Simulation summary

Within DFT (PBE), PtO2 (P-3m1) is found to have a computed electronic band gap of 1.54 eV.
Within HSE06@PBE, Hf1 O8 Sn3 (Immm, no. 71) is found to have a computed electronic band gap of 3.49 eV.
K1 La1 Te2 (R-3m, no. 166) was studied in G0W0 with spin-orbit coupling, where its computed electronic band gap equals 2.49 eV.
Within r2SCAN+SOC, Al1 Ru2 W1 (Fm-3m, no. 225) is found to have a computed electronic band gap of 0.00 eV.
Within PBEsol+D3, CaC2-I (I4/mmm) (+1.5% uniaxial strain along [110]) is found to have a computed electronic band gap of 0.94 eV.
H3 Li1 Pd1 (Pm-3m, no. 221) was studied in DFT (PBEsol), where its computed electronic band gap equals 0.00 eV.
CsCl-type TiZn ((001)-plane biaxial strain: +1.6%) was studied in DFT (PBE), where its computed electronic band gap equals 0.00 eV.
Within revPBE, Mo1 Ta1 (P4/nmm, no. 129) (superlattice with a 4 + 4 repeat) is found to have a computed electronic band gap of 0.00 eV.